* Ba3Si2B6O16 [P-1]: r²SCAN (remark: without LO-TO splitting) highest-frequency Γ mode without LO–TO splitting 1384 cm-1
* SrHgO2 [R-3m]: r²SCAN (remark: without LO-TO splitting) highest-frequency Γ mode without LO–TO splitting 656 cm-1
* ZnAlVO4 [Imma]: r2SCAN+U (remark: without LO-TO splitting) highest-frequency Γ mode without LO–TO splitting 712 cm-1
* BaLa2F8 [C2/m]: r²SCAN (remark: without LO-TO splitting) highest-frequency Γ mode without LO–TO splitting 414 cm-1
* MoMnIrGe [F-43m]: PBEsol (remark: doubtful; without LO-TO splitting) highest-frequency Γ mode without LO–TO splitting 242 cm-1
* ZnBeS2 [Cm]: r²SCAN (remark: without LO-TO splitting) highest-frequency Γ mode without LO–TO splitting 562 cm-1
* RbBrF2 [R-3m], -2.25% equibiaxial strain in (0001), other strain components zero: HISS (remark: without LO-TO splitting) highest-frequency Γ mode without LO–TO splitting 500 cm-1
* Ba3B2Se6 [C2/m]: r2SCAN+rVV10 (remark: without LO-TO splitting) highest-frequency Γ mode without LO–TO splitting 739 cm-1